Calculated properties

formula & space group & theory & lattice parameter along the a axis [angstrom] & cell parameter along the c axis [angstrom] & volumetric mass density [g cm⁻³] & mean nearest-neighbour distance [angstrom] \\
\hline
hexagonal Al$_2$C & P6$_3$/mmc, No. 194 & r2SCAN & 3.121 & 9.332 & 2.783 & 2.072 \\